Computed values

## orthorhombic Y3Pd4In4 (Immm, No. 71)
r2SCAN results
Bader partial charge averaged over Y sites: 1.71 e
Bader partial charge averaged over Pd sites: -1.33 e
Bader partial charge averaged over In sites: 0.05 e

## Sr3LaPt8 (R3m)
r2SCAN results
average volume per atom: 19.9 Å³ per atom